Compound  Symmetry  Functional  Phonon contribution to the entropy (T = 50 K) [J/(mol K)]  Phonon contribution to the entropy (T = 100 K) [J/(mol K)]  Phonon contribution to the entropy (T = 200 K) [J/(mol K)]  Phonon contribution to the entropy (T = 298 K) [J/(mol K)]  Phonon contribution to the entropy (T = 600 K) [J/(mol K)]  Phonon contribution to the entropy (T = 1000 K) [J/(mol K)]
Ba2N2I  No. 15  r2SCAN+rVV10  30.0  73.5  134.5  176.0  256.0  317.5
wurtzite-stannite Cu2MnSiS4  -  DFT-r2SCAN  24.8  73.6  161.6  228.0  357.6  457.6
SrZr4N6  Cmcm  DFT-r2SCAN  10  47  135  211  377  512
InSiSe3  No. 162  r2SCAN+rVV10  23.5  66.0  130.5  174.5  257.5  320.5